[SevenNet-0 (machine-learned potential)] KZn4AsO3 (space group P-6m2): volume of the conventional unit cell = 158.2 Å³, number of atoms in the cell = 9, volume per atom = 17.57 Å³
[r2SCAN+rVV10] Ni2ZrS4 (space group I41/a): volume of the unit cell = 455.3 Å³, number of atoms in the cell = 28, volume per atom = 16.26 Å³
[PET-OMat-S (machine-learned potential)] MnFePd2 (space group Pmmm): cell volume V = 51.48 Å³, number of formula units Z = 1
[r2SCAN+rVV10] MoGeBi (space group P2/c): unit cell volume (Z = 24) = 1565 Å³, volume per atom = 21.74 Å³
[r²SCAN] LaRh2Be2 (space group I4/mmm): volume of the conventional unit cell (Z = 2) = 158.4 Å³
[r²SCAN] hexagonal TaB2: unit-cell volume = 27.38 Å³, number of atoms in the cell = 3
[PBE] A15 V3Sb: cell volume (8 atoms) = 120.0 Å³
[r²SCAN] 4H-AlN (space group P63mc): volume of the conventional unit cell = 83.36 Å³, number of atoms in the cell = 8
[r²SCAN] MgSe (space group Cmmm): unit cell volume = 437.2 Å³, number of atoms in the cell = 20
[PET-OMat-S+D3(BJ) (machine-learned potential)] 15R-ZnS (space group R3m): unit cell volume (hexagonal axes) = 584.0 Å³, number of atoms in the cell = 30
[r²SCAN] Cs2ZnCl2Br2 (space group I4/mmm): unit cell volume = 467.3 Å³, number of atoms in the cell = 14
[r2SCANh] Ba2AgBiTi4O12 (space group Amm2): cell volume V = 509.6 Å³, number of formula units Z = 2, volume per atom = 12.74 Å³
[HSE06] RuAl (space group P213): unit cell volume (8 atoms) = 109.3 Å³
[rigid-ion Morse (force field)] Sr2SnTiO6 (space group P4/mmm): unit cell volume = 127.8 Å³, number of formula units Z = 1
[PET-MAD-S 1.6 (machine-learned potential)] anatase HfO2 (space group I41/amd): cell volume (12 atoms) = 168.6 Å³
[PET-OMAD-S (machine-learned potential)] NaCaP (space group P4/nmm): unit-cell volume = 165.6 Å³, number of atoms in the cell = 6, volume per atom = 27.60 Å³
[r²SCAN] BaSr3Pd (space group I4mm): volume of the conventional unit cell = 479.3 Å³, number of atoms in the cell = 10, volume per atom = 47.93 Å³
[PET-OMat-S (machine-learned potential)] CsCuTe (space group P-6m2): cell volume = 103.0 Å³, number of atoms in the cell = 3
[SCAN] LiScO2 (space group P-6m2): unit cell volume (4 atoms) = 45.37 Å³
[LDA] CsZnP (space group P63/mmc): volume of the unit cell (Z = 2) = 159.9 Å³
[BEEF-vdW] CoNi2 (space group P-3m1): unit cell volume (Z = 1) = 33.09 Å³
[r²SCAN] MgRh4Zn2Ge (space group P4/mmm): cell volume V (8 atoms) = 109.0 Å³, volume per atom = 13.62 Å³
[PBEsol] Al3GaSb4 (space group P-43m): unit cell volume = 233.2 Å³, number of formula units Z = 1, volume per atom = 29.15 Å³
[PBE] wurtzite ZnO (space group P63mc): conventional cell volume = 49.49 Å³, number of atoms in the cell = 4
[PBEsol] ordered AlP0.25Sb0.75 (space group Cmmm): unit cell volume = 320.4 Å³, number of atoms in the cell = 16, volume per atom = 20.02 Å³
[MACE-MPA-0+D3(BJ) (machine-learned potential)] LuTaO4 (space group Immm): conventional cell volume (Z = 8) = 614.0 Å³
[BLYP] Hf2InS (space group R3m): volume of the unit cell (hexagonal axes, 12 atoms) = 254.2 Å³
[rMS-RPBEl] CdSe (space group P3121): volume of the unit cell = 157.6 Å³, number of formula units Z = 3
[r²SCAN] GaSc3O6 (space group R3): unit cell volume (hexagonal axes) = 337.3 Å³, number of formula units Z = 3, volume per atom = 11.24 Å³
[r²SCAN] KNaS (space group Pnma): unit cell volume (12 atoms) = 299.4 Å³, volume per atom = 24.95 Å³
[r²SCAN] YPdZnSi2 (space group I-4m2): unit cell volume (Z = 2) = 168.1 Å³
[PET-MAD-S 1.6 (machine-learned potential)] TaRu3In2 (space group P4/mmm): volume of the unit cell = 97.76 Å³, number of atoms in the cell = 6